{"formula": "Fe3PdN", "sg": "Pm-3m", "xc": "SCAN", "magnetic moment per formula unit [μB]": 8.78}
{"formula": "La2Rh4FeAs3", "sg": "P-4m2", "xc": "HSE06", "remark": "another spin order may be lower", "magnetic moment per formula unit [μB]": 3.33}
{"formula": "D019 Fe3Ge", "sg": "P63/mmc", "xc": "PW91", "magnetic moment per formula unit [μB]": 6.18}
{"formula": "Mg16GaAl12", "sg": "I-43m", "xc": "r²SCAN", "magnetic moment per formula unit [μB]": 0.00}